First-principles data

formula & space group & method & result & experiment \\
\hline
ScHTe & P-6m2 & r2SCAN meta-GGA & E above hull 14 meV atom⁻¹; atomization energy per atom 3.93 eV atom⁻¹; density ρ 5.75 g/cm³; ΔHf (incl. SOC) -1.050 eV atom⁻¹ & - \\
ZnSiTeO6 & P-31c & r2SCAN meta-GGA & E above hull 62 meV atom⁻¹; atomization energy per atom 4.61 eV atom⁻¹; density ρ 5.72 g/cm³; ΔHf (incl. SOC) -1.774 eV atom⁻¹ & - \\
Sr3P2 & Ia-3 & r2SCAN+rVV10 & E above hull 28 meV atom⁻¹; atomization energy per atom 3.83 eV atom⁻¹; density ρ 3.02 g/cm³ & Sr3P2 (phase not stated): density 2.68 g/cm³ \\
K2S3O6 & Pnma & r2SCAN meta-GGA & E above hull 41 meV atom⁻¹; atomization energy per atom 4.11 eV atom⁻¹; density ρ 2.33 g/cm³ & density 2.32 g/cm³ (K5_1 type) \\